First-principles data

formula; method; remark; vibrational entropy S_vib at 300 K [k_B per atom]; vibrational zero-point energy [meV atom⁻¹]
amorphous Al0.51Si0.39K0.1Ox; r2SCAN+rVV10; a learned potential made the glass; 1.84; 93.8